Q: What does r2SCAN give for Ca3Si2P4 (P21/c, #14) (temp. 300 K)?
A: The lattice thermal conductivity (a) is 6.1 W/(m K), the lattice thermal conductivity (b) is 5.6 W/(m K) and the lattice thermal conductivity (c) is 7.2 W/(m K).

Q: What does r2SCAN give for Li2BaBe4O6 (P4/ncc, #130) (temp. 600 K)?
A: The lattice thermal conductivity is 3.0 W/(m K), the isotopically pure lattice thermal conductivity is 3.0 W/(m K), the lattice thermal conductivity in 100 nm grains is 2.8 W/(m K), the lattice thermal diffusivity is 0.75 mm²/s, the isochoric heat capacity is 4.02 MJ/(m³ K) and the heat capacity weighted anharmonic linewidth percent of frequency is 5.1.

Q: What does r2SCAN+rVV10 give for EuI2 (Pnma, #62) (temp. 300 K)?
A: The lattice thermal conductivity is 0.96 W/(m K), the isotopically pure lattice thermal conductivity is 0.96 W/(m K), the lattice thermal conductivity in 100 nm grains is 0.70 W/(m K), the lattice thermal diffusivity is 0.95 mm²/s, the isochoric heat capacity is 1.01 MJ/(m³ K) and the heat capacity weighted anharmonic linewidth percent of frequency is 2.8.

Task: estimate the r2SCAN+U result for SrMnO2I (Cmcm, #63) (temp. 300 K).
Answer: lattice thermal conductivity 4.0 W/(m K), isotopically pure lattice thermal conductivity 4.0 W/(m K), lattice thermal conductivity in 100 nm grains 3.4 W/(m K), lattice thermal diffusivity 2.5 mm²/s, isochoric heat capacity 1.62 MJ/(m³ K) and heat capacity weighted anharmonic linewidth percent of frequency 2.0

Q: What does r2SCAN give for Ca2TiO4 (Pnma) (at 600 K)?
A: The lattice thermal conductivity is 3.3 W/(m K), the isotopically pure lattice thermal conductivity is 3.3 W/(m K), the lattice thermal conductivity in 100 nm grains is 2.7 W/(m K), the lattice thermal diffusivity is 1.3 mm²/s, the isochoric heat capacity is 2.60 MJ/(m³ K) and the heat capacity weighted anharmonic linewidth percent of frequency is 3.6.

Q: What does r2SCAN+U give for CoGeF6 (R-3) (at 300 K)?
A: The lattice thermal conductivity is 6.4 W/(m K), the isotopically pure lattice thermal conductivity is 6.4 W/(m K), the lattice thermal conductivity in 100 nm grains is 4.8 W/(m K), the lattice thermal diffusivity is 2.3 mm²/s, the isochoric heat capacity is 2.80 MJ/(m³ K) and the heat capacity weighted anharmonic linewidth percent of frequency is 2.5.

Task: estimate the r2SCAN result for KHoP4O12 (C2/c) (at 300 K).
Answer: lattice thermal conductivity (a) 1.5 W/(m K), lattice thermal conductivity (b) 1.2 W/(m K) and lattice thermal conductivity (c) 1.3 W/(m K)

Q: What does r2SCAN+rVV10 give for Zn5Te4Se (P3m1, #156) (temp. 300 K)?
A: The lattice thermal conductivity (a) is 11 W/(m K), the lattice thermal conductivity (b) is 11 W/(m K) and the lattice thermal conductivity (c) is 7.8 W/(m K).

Q: What does r2SCAN give for 2H-AgGaO2 (P63/mmc, #194) (temp. 300 K)?
A: The lattice thermal conductivity (a) is 21 W/(m K), the lattice thermal conductivity (b) is 21 W/(m K) and the lattice thermal conductivity (c) is 29 W/(m K).

Q: What does r2SCAN+rVV10 give for CdS (P63mc, #186) (temp. 300 K)?
A: The lattice thermal conductivity is 9.2 W/(m K), the isotopically pure lattice thermal conductivity is 9.6 W/(m K), the lattice thermal conductivity in 100 nm grains is 4.7 W/(m K), the lattice thermal diffusivity is 6.0 mm²/s, the isochoric heat capacity is 1.53 MJ/(m³ K) and the heat capacity weighted anharmonic linewidth percent of frequency is 0.91.
When CdS (wurtzite, P63mc) is measured, the thermal conductivity is 0.16 W/(cm K) (298 K).

Q: What does r2SCAN give for YMgGaS4 (Imma, #74) (temp. 600 K)?
A: The lattice thermal conductivity (a) is 3.0 W/(m K), the lattice thermal conductivity (b) is 3.1 W/(m K) and the lattice thermal conductivity (c) is 2.6 W/(m K).

Task: estimate the r2SCAN result for MgP2O6 (C2/c, #15) (temp. 300 K).
Answer: lattice thermal conductivity 2.1 W/(m K), isotopically pure lattice thermal conductivity 2.1 W/(m K), lattice thermal conductivity in 100 nm grains 1.9 W/(m K), lattice thermal diffusivity 0.95 mm²/s, isochoric heat capacity 2.19 MJ/(m³ K) and heat capacity weighted anharmonic linewidth percent of frequency 2.5

Q: What does r2SCAN give for RbCr5S8 (C2/m) (at 600 K)?
A: The lattice thermal conductivity is 2.8 W/(m K), the isotopically pure lattice thermal conductivity is 2.8 W/(m K), the lattice thermal conductivity in 100 nm grains is 2.4 W/(m K), the lattice thermal diffusivity is 1.3 mm²/s, the isochoric heat capacity is 2.12 MJ/(m³ K) and the heat capacity weighted anharmonic linewidth percent of frequency is 2.2.

Task: estimate the r2SCAN result for Cu3VTe2S2 (Cmm2, #35) (temp. 300 K).
Answer: lattice thermal conductivity 8.0 W/(m K), isotopically pure lattice thermal conductivity 8.2 W/(m K), lattice thermal conductivity in 100 nm grains 3.7 W/(m K), lattice thermal diffusivity 4.7 mm²/s, isochoric heat capacity 1.69 MJ/(m³ K) and heat capacity weighted anharmonic linewidth percent of frequency 1.6

Task: estimate the r2SCAN+rVV10 result for KSmS2 (R-3m) (at 600 K).
Answer: lattice thermal conductivity 2.2 W/(m K), isotopically pure lattice thermal conductivity 2.3 W/(m K), lattice thermal conductivity in 100 nm grains 1.8 W/(m K), lattice thermal diffusivity 1.5 mm²/s, isochoric heat capacity 1.53 MJ/(m³ K) and heat capacity weighted anharmonic linewidth percent of frequency 3.4

Q: What does r2SCAN+rVV10 give for SrZrSe3 (Pnma, #62) (temp. 300 K)?
A: The lattice thermal conductivity is 1.7 W/(m K), the isotopically pure lattice thermal conductivity is 1.8 W/(m K), the lattice thermal conductivity in 100 nm grains is 1.4 W/(m K), the lattice thermal diffusivity is 1.1 mm²/s, the isochoric heat capacity is 1.55 MJ/(m³ K) and the heat capacity weighted anharmonic linewidth percent of frequency is 2.2.